formula  symmetry  method  result
orthorhombic La3BaTe4  Cmmm, No. 65  r²SCAN+rVV10  bare plasma frequency ω_pl 3.80 eV; root-mean-square Fermi velocity 5.89 ×10⁵ m/s; electrical resistivity times electron MFP 21.0 ×10⁻¹⁶ Ω m²; smallest intraband plasma frequency 3.69 eV; ω_p,max 3.86 eV; ρλ product along the best axis 20.4 ×10⁻¹⁶ Ω m²
monoclinic Bi4IrBr2  C2/m, No. 12  r²SCAN+rVV10  bare plasma frequency ω_pl 0.35 eV; root-mean-square Fermi velocity 1.73 ×10⁵ m/s; electrical resistivity times electron MFP 744 ×10⁻¹⁶ Ω m²; smallest intraband plasma frequency 0.26 eV; ω_p,max 0.45 eV; ρλ product along the best axis 499 ×10⁻¹⁶ Ω m²
orthorhombic Ru5MoZr6  Cmmm, No. 65  r²SCAN  bare plasma frequency ω_pl 4.96 eV; root-mean-square Fermi velocity 6.53 ×10⁵ m/s; electrical resistivity times electron MFP 14.0 ×10⁻¹⁶ Ω m²; smallest intraband plasma frequency 4.67 eV; ω_p,max 5.22 eV; ρλ product along the best axis 13.0 ×10⁻¹⁶ Ω m²
orthorhombic PtNiY  Imma, No. 74  r²SCAN  bare plasma frequency ω_pl 3.27 eV; root-mean-square Fermi velocity 4.03 ×10⁵ m/s; electrical resistivity times electron MFP 19.4 ×10⁻¹⁶ Ω m²; smallest intraband plasma frequency 3.22 eV; ω_p,max 3.33 eV; ρλ product along the best axis 18.1 ×10⁻¹⁶ Ω m²
orthorhombic InMg5Sc6  Cmmm, No. 65  r²SCAN  bare plasma frequency ω_pl 2.91 eV; root-mean-square Fermi velocity 2.93 ×10⁵ m/s; electrical resistivity times electron MFP 19.2 ×10⁻¹⁶ Ω m²; smallest intraband plasma frequency 2.52 eV; ω_p,max 3.23 eV; ρλ product along the best axis 15.7 ×10⁻¹⁶ Ω m²
rhombohedral Zn2Hf3Y2  R3m, No. 160  r²SCAN  bare plasma frequency ω_pl 1.90 eV; root-mean-square Fermi velocity 2.43 ×10⁵ m/s; electrical resistivity times electron MFP 35.5 ×10⁻¹⁶ Ω m²; smallest intraband plasma frequency 1.50 eV; ω_p,max 2.07 eV; ρλ product along the best axis 30.6 ×10⁻¹⁶ Ω m²
orthorhombic Nb2B3  Cmcm, No. 63  r²SCAN  bare plasma frequency ω_pl 5.55 eV; root-mean-square Fermi velocity 6.61 ×10⁵ m/s; electrical resistivity times electron MFP 11.1 ×10⁻¹⁶ Ω m²; smallest intraband plasma frequency 4.71 eV; ω_p,max 6.29 eV; ρλ product along the best axis 8.81 ×10⁻¹⁶ Ω m²
monoclinic Ga4In2Mg3  C2/c, No. 15  r²SCAN  bare plasma frequency ω_pl 5.83 eV; root-mean-square Fermi velocity 8.59 ×10⁵ m/s; electrical resistivity times electron MFP 13.6 ×10⁻¹⁶ Ω m²; smallest intraband plasma frequency 5.26 eV; ω_p,max 6.21 eV; ρλ product along the best axis 12.2 ×10⁻¹⁶ Ω m²
rhombohedral Pd2Ca3  R-3, No. 148  r²SCAN  bare plasma frequency ω_pl 2.62 eV; root-mean-square Fermi velocity 4.27 ×10⁵ m/s; electrical resistivity times electron MFP 32.9 ×10⁻¹⁶ Ω m²; smallest intraband plasma frequency 2.40 eV; ω_p,max 3.03 eV; ρλ product along the best axis 27.1 ×10⁻¹⁶ Ω m²
monoclinic SnRuLa  C2/m, No. 12  r²SCAN  bare plasma frequency ω_pl 2.38 eV; root-mean-square Fermi velocity 3.67 ×10⁵ m/s; electrical resistivity times electron MFP 34.0 ×10⁻¹⁶ Ω m²; smallest intraband plasma frequency 2.03 eV; ω_p,max 2.87 eV; ρλ product along the best axis 23.9 ×10⁻¹⁶ Ω m²
monoclinic GaAu2Ca2  C2/m, No. 12  r²SCAN  bare plasma frequency ω_pl 3.36 eV; root-mean-square Fermi velocity 4.04 ×10⁵ m/s; electrical resistivity times electron MFP 19.4 ×10⁻¹⁶ Ω m²; smallest intraband plasma frequency 2.55 eV; ω_p,max 4.02 eV; ρλ product along the best axis 14.2 ×10⁻¹⁶ Ω m²
tetragonal Ga8RuZr2  P4/mmm, No. 123  r²SCAN  bare plasma frequency ω_pl 5.27 eV; root-mean-square Fermi velocity 6.93 ×10⁵ m/s; electrical resistivity times electron MFP 13.3 ×10⁻¹⁶ Ω m²; smallest intraband plasma frequency 4.42 eV; ω_p,max 5.65 eV; ρλ product along the best axis 11.9 ×10⁻¹⁶ Ω m²
monoclinic U2LiK3Te6  C2/m, No. 12  r²SCAN+rVV10  bare plasma frequency ω_pl 0.38 eV; root-mean-square Fermi velocity 1.09 ×10⁵ m/s; electrical resistivity times electron MFP 406 ×10⁻¹⁶ Ω m²; smallest intraband plasma frequency 0.05 eV; ω_p,max 0.50 eV; ρλ product along the best axis 241 ×10⁻¹⁶ Ω m²
orthorhombic PtPdCa2Ge4  Amm2, No. 38  r²SCAN  bare plasma frequency ω_pl 4.51 eV; root-mean-square Fermi velocity 7.35 ×10⁵ m/s; electrical resistivity times electron MFP 18.5 ×10⁻¹⁶ Ω m²; smallest intraband plasma frequency 4.19 eV; ω_p,max 4.75 eV; ρλ product along the best axis 18.0 ×10⁻¹⁶ Ω m²
cubic In4BaF12  Im-3m, No. 229  r²SCAN  bare plasma frequency ω_pl 2.34 eV; root-mean-square Fermi velocity 5.90 ×10⁵ m/s; electrical resistivity times electron MFP 55.1 ×10⁻¹⁶ Ω m²
In15GaSn4  P4/mmm  r²SCAN  bare plasma frequency ω_pl 8.41 eV; root-mean-square Fermi velocity 12.5 ×10⁵ m/s; electrical resistivity times electron MFP 9.30 ×10⁻¹⁶ Ω m²; smallest intraband plasma frequency 8.14 eV; ω_p,max 8.54 eV; ρλ product along the best axis 8.87 ×10⁻¹⁶ Ω m²
orthorhombic Al3Au8Cu2  Cmmm, No. 65  r²SCAN  bare plasma frequency ω_pl 6.40 eV; root-mean-square Fermi velocity 9.31 ×10⁵ m/s; electrical resistivity times electron MFP 11.8 ×10⁻¹⁶ Ω m²; smallest intraband plasma frequency 5.13 eV; ω_p,max 7.43 eV; ρλ product along the best axis 9.29 ×10⁻¹⁶ Ω m²
MgZrRhPd  F-43m  r²SCAN  bare plasma frequency ω_pl 5.37 eV; root-mean-square Fermi velocity 5.90 ×10⁵ m/s; electrical resistivity times electron MFP 10.3 ×10⁻¹⁶ Ω m²
tetragonal GaRh9W2  P4/mmm, No. 123  r²SCAN  bare plasma frequency ω_pl 4.50 eV; root-mean-square Fermi velocity 4.51 ×10⁵ m/s; electrical resistivity times electron MFP 11.5 ×10⁻¹⁶ Ω m²; smallest intraband plasma frequency 3.74 eV; ω_p,max 4.83 eV; ρλ product along the best axis 10.0 ×10⁻¹⁶ Ω m²
orthorhombic CrHfB4  Cmmm, No. 65  r²SCAN  bare plasma frequency ω_pl 3.03 eV; root-mean-square Fermi velocity 3.64 ×10⁵ m/s; electrical resistivity times electron MFP 21.6 ×10⁻¹⁶ Ω m²; smallest intraband plasma frequency 2.63 eV; ω_p,max 3.32 eV; ρλ product along the best axis 19.7 ×10⁻¹⁶ Ω m²
Ca2AuGa4Al3  P-4m2  r²SCAN  bare plasma frequency ω_pl 4.69 eV; root-mean-square Fermi velocity 8.52 ×10⁵ m/s; electrical resistivity times electron MFP 20.2 ×10⁻¹⁶ Ω m²; smallest intraband plasma frequency 2.19 eV; ω_p,max 5.53 eV; ρλ product along the best axis 14.7 ×10⁻¹⁶ Ω m²
orthorhombic Ga6V6Zr  Immm, No. 71  r²SCAN  bare plasma frequency ω_pl 2.63 eV; root-mean-square Fermi velocity 2.81 ×10⁵ m/s; electrical resistivity times electron MFP 21.5 ×10⁻¹⁶ Ω m²; smallest intraband plasma frequency 2.16 eV; ω_p,max 3.04 eV; ρλ product along the best axis 16.2 ×10⁻¹⁶ Ω m²
orthorhombic Au2Pd2Ba3Ge4  Immm, No. 71  r²SCAN  bare plasma frequency ω_pl 2.89 eV; root-mean-square Fermi velocity 3.32 ×10⁵ m/s; electrical resistivity times electron MFP 21.7 ×10⁻¹⁶ Ω m²; smallest intraband plasma frequency 2.14 eV; ω_p,max 3.29 eV; ρλ product along the best axis 16.3 ×10⁻¹⁶ Ω m²
tetragonal Sr6Sb3O2  I4/mmm, No. 139  r²SCAN+rVV10  bare plasma frequency ω_pl 1.82 eV; root-mean-square Fermi velocity 2.60 ×10⁵ m/s; electrical resistivity times electron MFP 42.7 ×10⁻¹⁶ Ω m²; smallest intraband plasma frequency 1.09 eV; ω_p,max 2.09 eV; ρλ product along the best axis 32.2 ×10⁻¹⁶ Ω m²